{"compound": "HgScSI", "space_group": "Pmmn, #59", "method": "r2SCAN+D4", "volume of the unit cell [Å³]": 247.6, "number of formula units Z": 2, "volume per atom [Å³]": 30.95}
{"compound": "ScHf3B8", "space_group": "P6/mmm, #191", "method": "DFT-r2SCAN", "volume of the unit cell (12 atoms) [Å³]": 118.8, "volume per atom [Å³]": 9.900}
{"compound": "PtAlSi", "space_group": "F-43m, #216", "method": "DFT-r2SCAN", "volume of the unit cell (Z = 4) [Å³]": 194.6}
{"compound": "BaSn2O5", "space_group": "R-3m, #166", "method": "DFT-r2SCAN", "volume of the unit cell (hexagonal axes, Z = 12) [Å³]": 1302}